DFT results

Calculations on K3Fe2Co10As36 [P-1] with r2SCAN yield a volume of the unit cell of 854.2 Å³ and a number of formula units Z of 1. Calculations on CoVGe [P42/mmc, tetragonal] with PBEsol yield a unit cell volume of 82.82 Å³, a number of atoms in the cell of 6 and a volume per atom of 13.80 Å³. With PET-OMAD-S (machine-learned potential), we obtain for PbCdCu2S2Se2 [C2, monoclinic] a unit cell volume (Z = 2) of 368.9 Å³. With r2SCAN, we obtain for HfIr3Ge4 [Pm] a cell volume V (Z = 1) of 133.1 Å³. Calculations on Nb2TaAu2 [I4/mmm] with PBEsol yield a conventional cell volume (10 atoms) of 172.6 Å³. Calculations on As2Te3 [P21/c, monoclinic] with r2SCAN+rVV10 yield a cell volume (Z = 4) of 631.4 Å³ and a volume per atom of 31.57 Å³. With r2SCAN, we obtain for weberite-type NbLa3O7 [Pnma, orthorhombic] a conventional cell volume of 666.2 Å³ and a number of formula units Z of 4. With PBEsol, we obtain for CuTlSe2 [I-42d, tetragonal] a cell volume (Z = 4) of 401.8 Å³. Calculations on Al2GaN2As [I-4m2, tetragonal] with PBEsol yield a cell volume V of 169.5 Å³, a number of formula units Z of 2 and a volume per atom of 14.13 Å³. Calculations on Cu2GeTeSe2 [Cmc21, orthorhombic] with PET-OMat-S (machine-learned potential) yield a unit cell volume (Z = 4) of 573.2 Å³ and a volume per atom of 23.88 Å³. With PBEsol+D3, we obtain for Al4Se3S [P3m1, trigonal] a unit cell volume (8 atoms) of 186.6 Å³ and a volume per atom of 23.33 Å³. Calculations on Na4SeSO8 [F222, orthorhombic] with r2SCAN yield a volume of the conventional unit cell of 736.7 Å³, a number of formula units Z of 4 and a volume per atom of 13.16 Å³.